Computed values

With isotropic Eliashberg theory in r2SCAN, we obtain for Mg2CoB6 [Pmma] (spin-orbit: if heavy) a Tc from the isotropic Eliashberg equations using r2SCAN with any SOC correction applied of 0.0 K.
Calculations on Ru2B3 [P63/mmc] with isotropic Eliashberg theory in r2SCAN yield a Tc from the isotropic Eliashberg equations using r2SCAN with any SOC correction applied of 0.0 K.
With isotropic Eliashberg theory in r2SCAN, we obtain for LaB12 [Fm-3m] (spin-orbit: if heavy) a Tc from the isotropic Eliashberg equations using r2SCAN with any SOC correction applied of 0.0 K.
Calculations on RbNa3Ag8 [R3m] with isotropic Eliashberg theory in r2SCAN yield a Tc from the isotropic Eliashberg equations using r2SCAN with any SOC correction applied of 0.0 K.
With isotropic Eliashberg theory in r2SCAN, we obtain for Y2NiBe2Si [Pmm2] (spin-orbit: if heavy) a Tc from the isotropic Eliashberg equations using r2SCAN with any SOC correction applied of 0.8 K.